At the r2SCAN+rVV10 level, orthorhombic LaLuO3(100) on hexagonal WN(10-12) (remark: this method missed its lab check) shows an out-of-plane ε_∞ of the film of 4.44.
At the r2SCAN+rVV10 level, trigonal La2O3(0001) on cubic NiAl(111) (remark: carriers leaked into the film; this method missed its lab check) shows an out-of-plane ε_∞ of the film of 4.43.